Calculated properties

Au$_{2}$Ag$_{6}$Sb(0 1 0) [Immm, No. 71], 17.4 Å film by WC -> DOS within ~0.2 eV of E$_{F}$ 0.320 states/eV per atom
MgY3N [Pm-3m], -1.5% biaxial strain in the (001) plane by SCAN (remark: doubtful: the average over energy may be far from the value at the Fermi level itself, and can even change the other way) -> DOS within ~0.2 eV of E$_{F}$ 0.964 states/eV per atom